Computed values

With PBE0, we obtain for C on O's site next to Mg on Si's site in α-quartz SiO2 in P3221 (remark: C_O–Mg_Si(-3) may not be converged) an E_bind for C_O′ + Mg_Si′′ -> (C_O-Mg_Si)′′′ (energy released on pairing) of -1.93 eV.

With r2SCAN, we obtain for a substitutional Hf impurity at the Si site neighboring a substitutional Hf impurity at the Si site (Hf_Si–Hf_Si) in beta-trisilicon tetranitride in P6_3/m an E_bind for Hf_Si^{×} + Hf_Si^{×} -> (Hf_Si-Hf_Si)^{×} (energy released on pairing) of 0.01 eV, an E_bind for Hf_Si′ + Hf_Si^{×} -> (Hf_Si-Hf_Si)′ (energy released on pairing) of 0.57 eV and an E_bind for Hf_Si′ + Hf_Si′ -> (Hf_Si-Hf_Si)′′ (energy released on pairing) of 0.41 eV.

With HSE06, we obtain for a substitutional Ga impurity at the Zr site neighboring a substitutional Cl impurity at the O site (Ga_Zr–Cl_O) in monoclinic zirconium(IV) oxide in P2_1/c (remark: the host may rearrange around Cl_O–Ga_Zr(+4); the host may rearrange around Cl_O(+3); the host may rearrange around Ga_Zr(+2)) an E_bind for Fermi level at the host's own trapped hole's level (energy released on pairing) of 2.12 eV.

With r2SCAN, we obtain for a substitutional P impurity at the Si site neighboring a substitutional Cl impurity at the C site (P_Si–Cl_C) in 4H-carborundum in P6_3mc (remark: Cl_C–P_Si(+4) may not be converged) an E_bind for Cl_C^{•••} + P_Si^{•} -> (Cl_C-P_Si)^{••••} (energy released on pairing) of -1.92 eV.

With r2SCAN, we obtain for Ti on Hf's site next to interstitial H in HfO2 in Pca21 an E_bind for Ti_Hf^{•} + H_i^{•} -> (Ti_Hf-H_i)^{••} (energy released on pairing) of 0.15 eV, an E_bind for Ti_Hf^{×} + H_i^{•} -> (Ti_Hf-H_i)^{•} (energy released on pairing) of 0.21 eV, an E_bind for Ti_Hf′ + H_i^{•} -> (Ti_Hf-H_i)^{×} (energy released on pairing) of 0.52 eV, an E_bind for Ti_Hf′ + H_i′ -> (Ti_Hf-H_i)′′ (energy released on pairing) of 0.01 eV and an E_bind for Ti_Hf′′ + H_i′ -> (Ti_Hf-H_i)′′′ (energy released on pairing) of -0.04 eV.

Calculations on a substitutional Mo impurity at the In site neighboring a substitutional Ga impurity at the In site (Mo_In–Ga_In) in bixbyite diindium trioxide with r2SCAN yield an E_bind for Ga_In^{×} + Mo_In^{•••} -> (Ga_In-Mo_In)^{•••} (energy released on pairing) of 0.20 eV, an E_bind for Ga_In^{×} + Mo_In^{••} -> (Ga_In-Mo_In)^{••} (energy released on pairing) of 0.14 eV and an E_bind for Ga_In^{×} + Mo_In^{•} -> (Ga_In-Mo_In)^{•} (energy released on pairing) of 0.00 eV.

With HSE06, we obtain for a vacant Ga site neighboring a substitutional Sc impurity at the Ga site (Va_Ga–Sc_Ga) in gallium mononitride (remark: Sc_Ga–v_Ga can rearrange into a lower defect) an E_bind for Sc_Ga^{×} + Va_Ga^{•} -> (Sc_Ga-Va_Ga)^{•} (energy released on pairing) of -0.08 eV, an E_bind for Sc_Ga^{×} + Va_Ga^{×} -> (Sc_Ga-Va_Ga)^{×} (energy released on pairing) of 0.08 eV, an E_bind for Sc_Ga^{×} + Va_Ga′ -> (Sc_Ga-Va_Ga)′ (energy released on pairing) of 0.17 eV, an E_bind for Sc_Ga^{×} + Va_Ga′′ -> (Sc_Ga-Va_Ga)′′ (energy released on pairing) of 0.19 eV and an E_bind for Sc_Ga^{×} + Va_Ga′′′ -> (Sc_Ga-Va_Ga)′′′ (energy released on pairing) of 0.24 eV.

Calculations on a substitutional Zr impurity at the Al site neighboring a substitutional B impurity at the Al site (Zr_Al–B_Al) in aluminium nitride with PBE0 yield an E_bind for B_Al^{•} + Zr_Al^{•} -> (B_Al-Zr_Al)^{••} (energy released on pairing) of -0.15 eV, an E_bind for B_Al^{×} + Zr_Al^{•} -> (B_Al-Zr_Al)^{•} (energy released on pairing) of 0.17 eV, an E_bind for B_Al^{×} + Zr_Al^{×} -> (B_Al-Zr_Al)^{×} (energy released on pairing) of 0.44 eV and an E_bind for B_Al^{×} + Zr_Al′ -> (B_Al-Zr_Al)′ (energy released on pairing) of 0.66 eV.

With HSE06, we obtain for a vacant N site neighboring a substitutional Mg impurity at the B site (Va_N–Mg_B) in h-boron nitride an E_bind for Fermi level at the valence band maximum (energy released on pairing) of 2.73 eV, an E_bind for Fermi level in the middle of the gap (energy released on pairing) of 4.75 eV, an E_bind for Fermi level at the conduction band minimum (energy released on pairing) of 2.64 eV and an E_bind for neutral pair from neutral constituents (energy released on pairing) of 6.25 eV.